With r2SCAN+rVV10 with HSE06 band edges, we obtain for a hydrogen interstitial defect (Hᵢ) in cubic NaPrTe₂ (space group Fd-3m, no. 227) (growth conditions giving the lowest defect formation energy) a formation energy E_f of the defect with charge +1 for a Fermi level at the top of the valence band of 1.04 eV and a formation energy E_f of the defect with charge -1 for a Fermi level at the top of the valence band of 2.56 eV.